Q: What does DFT (PBEsol) give for AuAg₂Ti (I4/mmm, tetragonal)?
A: The volume of the conventional unit cell is 131.2 Å³, the number of formula units Z is 2 and the volume per atom is 16.40 Å³.

Task: estimate the DFT (PBE) result for BiRb₂K (F4̄3m, cubic).
Answer: unit cell volume (Z = 4) 725.1 Å³ and volume per atom 45.32 Å³

Q: What does hybrid DFT (HSE06) give for NiAs-type NbS?
A: The unit cell volume is 61.00 Å³ and the number of atoms in the cell is 4.

Task: estimate the DFT (PBE) result for WV3O8 (Pmmm).
Answer: unit cell volume 125.5 Å³ and number of formula units Z 1

Task: estimate the r2SCAN+rVV10 result for MoAl31Sb8As24 (Cm).
Answer: unit cell volume 3110 Å³ and number of atoms in the cell 128

Q: What does DFT (r2SCAN) give for Ni₄W (I4/m, tetragonal)?
A: The unit cell volume (Z = 2) is 113.6 Å³.

Q: What does DFT (r2SCAN) give for half-Heusler FeTiSb?
A: The unit cell volume (12 atoms) is 215.8 Å³.

Q: What does PBE+U give for double perovskite NiMnPr₂O₆?
A: The conventional cell volume (Z = 2) is 238.0 Å³.